Simulation summary

* MgMn3SeTe3 in C2: LC-ωPBE total spin moment 0.00 μB/formula unit